DFT results

beta-Cu₂P₂O₇ | revTPSS (remark: not the ground state) | net magnetic moment 2.00 μB per formula unit
TlSbS₂ (No. 146) | r²SCAN | net magnetic moment 0.00 μB per formula unit
RbSb3O4Cl2 (Amm2) | r²SCAN | net magnetic moment 0.00 μB per formula unit
In₄Gd₃Si (No. 140) | PBE+U | net magnetic moment 0.03 μB per formula unit
Ti₂O₃F₂ (No. 65) | r2SCAN+rVV10 | net magnetic moment 0.00 μB per formula unit
Bi₂GeS₅ (No. 14) | r2SCAN+rVV10 | net magnetic moment 0.00 μB per formula unit
MoK₃S₄ (No. 217) | r²SCAN (remark: another spin order may be lower) | net magnetic moment 1.00 μB per formula unit
Fe3Co (Cmmm) | GGA-PBE | net magnetic moment 8.5 μB per formula unit
Mo₃MgNa₄O₁₂ (No. 206) | r²SCAN | net magnetic moment 0.00 μB per formula unit
Sn₂BeMgP₄ (No. 82) | HSE06+D3 | net magnetic moment 0.00 μB per formula unit
ScMnO₃ (No. 14) | r2SCAN+U | net magnetic moment 4.0 μB per formula unit
RuSr₃LiO₆ (No. 167) | r²SCAN | net magnetic moment 0.00 μB per formula unit